DFT results

## YCo2Tl (space group Pmma)
a learned potential, on a structure that the potential relaxed and DFT didn't results
equilibrium volume V_0 from ML force field relaxation only (no DFT relaxation): 18.03 Å³ per atom
energy of formation ΔE_f from a machine-learned interatomic potential at the geometry optimized with that potential rather than DFT: -0.224 eV/atom
ML-potential decomposition energy (negative if stable, structure relaxed by the potential and not by DFT): 55 meV atom⁻¹